{"compound": "La3CdHg2", "space_group": "P-3m1", "method": "PET-MAD-S 1.6 (machine-learned potential)", "volume of the conventional unit cell [Å³]": 178.9, "number of formula units Z": 1, "volume per atom [Å³]": 29.82}
{"compound": "zinc-blende TaN", "space_group": "F-43m", "method": "PBEsol", "unit cell volume (8 atoms) [Å³]": 104.8}
{"compound": "Hf2Pb", "space_group": "I4/mcm, #140", "method": "PBEsol", "unit cell volume [Å³]": 270.1, "number of formula units Z": 4}
{"compound": "LiSiBO4", "space_group": "I-4", "method": "r²SCAN+rVV10", "volume of the unit cell (14 atoms) [Å³]": 130.2}
{"compound": "LuNb4Se8", "space_group": "P63/mmc, #194", "method": "r²SCAN+rVV10", "volume of the unit cell [Å³]": 580.8, "number of formula units Z": 2}
{"compound": "ordered W0.5Mo0.5N", "space_group": "Imm2, #44", "method": "PBEsol", "volume of the unit cell [Å³]": 158.2, "number of atoms in the cell": 16}
{"compound": "Ni8Cu3Ga4Sn2Ge2", "space_group": "Pm, #6", "method": "r2SCAN", "cell volume V [Å³]": 262.0, "number of formula units Z": 1}
{"compound": "ordered MgTe0.5Se0.5", "space_group": "R-3m, #166", "method": "r2SCAN", "volume of the conventional unit cell (hexagonal axes, 12 atoms) [Å³]": 280.4}
{"compound": "Cu2VTe4", "space_group": "P-42m, #111", "method": "SCAN+rVV10", "cell volume V [Å³]": 188.7, "number of formula units Z": 1}
{"compound": "In4As2Se3", "space_group": "Imm2, #44", "method": "r²SCAN+rVV10", "unit cell volume (18 atoms) [Å³]": 523.6, "volume per atom [Å³]": 29.09}
{"compound": "Ge3As2Se3", "space_group": "R3m, #160", "method": "r²SCAN+rVV10", "cell volume V (hexagonal axes) [Å³]": 553.4, "number of atoms in the cell": 24, "volume per atom [Å³]": 23.06}
{"compound": "PbCoSiO4", "space_group": "P21, #4", "method": "r²SCAN+U", "volume of the unit cell [Å³]": 399.0, "number of formula units Z": 4}